Computed values

formula  space group  functional  result
Y3Pt2AgIn3  P-62m  r²SCAN  unit cell volume 198.3 Å³; number of formula units Z 1
CaCuAgSi2  I-4m2  r²SCAN  unit cell volume (Z = 2) 175.9 Å³
Sr2BeP2  Cmc21  HSE06  conventional cell volume (20 atoms) 493.2 Å³
ZrFe10B3  Fm-3m  r²SCAN  volume of the conventional unit cell 1260 Å³; number of formula units Z 8
Mo3Ge2  P-1  r²SCAN  unit-cell volume (Z = 16) 1209 Å³
YGaAl2  P4/mmm  r²SCAN  cell volume (4 atoms) 76.04 Å³
SnPO4  C2  r2SCAN+rVV10  volume of the conventional unit cell 328.1 Å³; number of atoms in the cell 24
Cs3AuBr2  I4/mmm  HSE06  unit cell volume 602.2 Å³; number of formula units Z 2
AlGa3N4  Pm-3m  LDA  conventional cell volume 71.39 Å³; number of atoms in the cell 8; volume per atom 8.924 Å³
ytterbium(II) chloride  Pbca  r²SCAN  unit-cell volume 595.9 Å³; number of formula units Z 8; volume per atom 24.83 Å³
CoTiRuO6  P-31c  r2SCAN+U  volume of the conventional unit cell 187.2 Å³; number of atoms in the cell 18
Sr3Sb4  Fdd2  r²SCAN  cell volume V (56 atoms) 1977 Å³
InAlGa3BP6  Cm  GFN1-xTB (tight binding)  conventional cell volume 503.0 Å³; number of formula units Z 2
MgCdHgZnO4  Cm  MACE-MPA-0 (machine-learned potential)  cell volume V 235.9 Å³; number of atoms in the cell 16; volume per atom 14.75 Å³
W3Ta5  P2/m  r²SCAN  cell volume 137.5 Å³; number of formula units Z 1; volume per atom 17.19 Å³
Ca3Ag2Cu  Cmmm  r²SCAN  conventional cell volume 288.4 Å³; number of formula units Z 2
Li2Pb2CuB4O10  C2/c  r2SCAN+U  unit-cell volume 918.1 Å³; number of formula units Z 4; volume per atom 12.08 Å³
La4AlGa3O12  P-1  r²SCAN  unit cell volume 231.5 Å³; number of formula units Z 1
L12 LaPd3  Pm-3m  HSE06  cell volume V (Z = 1) 74.16 Å³; volume per atom 18.54 Å³
B1 scandium nitride  -  GGA-PBE  volume of the conventional unit cell 91.76 Å³; number of atoms in the cell 8; volume per atom 11.47 Å³
CaInClBr2  Cmcm  GGA-PBEsol  unit cell volume 596.3 Å³; number of atoms in the cell 20
Magnéli phase V5O9  P-1  PBE+U  unit cell volume (Z = 2) 293.2 Å³
ZrTeSe4  C2/m  rVV10  cell volume 329.9 Å³; number of atoms in the cell 12
PdRu8  I4/mmm  GFN1-xTB (tight binding)  unit cell volume 257.8 Å³; number of atoms in the cell 18; volume per atom 14.32 Å³